{"compound": "LiLa2TaO6", "space_group": "P21/c", "system": "ion: Cu, by: interstitial, directions: 1", "method": "a learned potential (on structures that it relaxed and DFT didn't)", "MLIP migration barrier of interstitial Cu along the lowest-energy path [eV]": 1.33}